{"compound": "tetragonal Ta₇ZrC₈", "space_group": "No. 139", "method": "DFT (PBEsol)", "unit cell volume [Å³]": 356.8, "number of atoms in the cell": 32}
{"compound": "triclinic AlTlCu₂S₃Se", "space_group": "No. 1", "method": "DFT (r2SCAN)", "unit-cell volume [Å³]": 168.2, "number of formula units Z": 1}
{"compound": "TlAl2AsO6", "space_group": "P312", "method": "DFT (r2SCAN)", "cell volume [Å³]": 138.8, "number of atoms in the cell": 10}
{"compound": "hexagonal Ni₂Au₃Ba", "space_group": "No. 191", "method": "MS1", "cell volume [Å³]": 111.9, "number of formula units Z": 1}
{"compound": "hexagonal SnPtLu", "space_group": "No. 189", "method": "PET-MAD-S 1.6 (machine-learned potential)", "volume of the unit cell (9 atoms) [Å³]": 186.4}
{"compound": "monoclinic Ni₂PtTiSi₄", "space_group": "No. 6", "method": "DFT (r2SCAN)", "volume of the unit cell (8 atoms) [Å³]": 110.0}
{"compound": "hexagonal W₃Mg₂O₈", "space_group": "No. 186", "method": "r²SCAN+U", "unit-cell volume (Z = 2) [Å³]": 288.1, "volume per atom [Å³]": 11.08}
{"compound": "tetragonal Ga₂S₃ (gallium(III) sulfide)", "space_group": "No. 109", "method": "SevenNet-0 (machine-learned potential)", "cell volume V [Å³]": 511.7, "number of formula units Z": 4}
{"compound": "trigonal Pr₂O₃ (praseodymium(III) oxide)", "space_group": "No. 164", "method": "DFT (PBEsol)", "unit cell volume (Z = 1) [Å³]": 72.50}
{"compound": "rhombohedral SnGe₅C₂", "space_group": "No. 160", "method": "DFT (r2SCAN)", "unit cell volume (hexagonal axes) [Å³]": 450.0, "number of formula units Z": 3}
{"compound": "orthorhombic HfZn₃PN₅", "space_group": "No. 59", "method": "r²SCAN+rVV10", "unit cell volume (Z = 2) [Å³]": 239.4, "volume per atom [Å³]": 11.97}
{"compound": "Ta2Fe3Mn", "space_group": "R-3m", "method": "DFT (r2SCAN)", "volume of the unit cell (hexagonal axes) [Å³]": 241.9, "number of atoms in the cell": 18}